Calculated properties

We ran HSE on TaNbAs₂ [Imm2, orthorhombic] (biaxial ε∥ = +2.4%, (001) plane) and found that its atomic volume is 17.6 A^3/atom. When sodium cyanamide (Na₂CN₂) [C2/m, monoclinic] is calculated with GGA-PBEsol, the atomic volume is 12.9 A^3/atom.